Computed values

r2SCAN gives the scandium cobalt gallium germanide Sc3CoGa3Ge2 in P-62m (+1.5% strain along the [1-100] axis, no transverse cell relaxation) a near-Fermi-level density of states (DOS, window half-width ≈ 0.2 eV) of 0.298 states/eV per atom, a ΔE vs. the undeformed cell of 2.136 meV/atom and a σ_uniaxial (tensile > 0) of 2.679 GPa.

HSE06+SOC predicts that the scandium rhodium aluminum boride Sc2Rh5AlB2 in P4/mbm has an intrinsic charge-carrier density (n_i, 300 K) of 9.6e+20 cm⁻³, an intrinsic charge-carrier density (n_i, 600 K) of 1e+21 cm⁻³ and an intrinsic charge-carrier density (n_i, 900 K) of 1.1e+21 cm⁻³.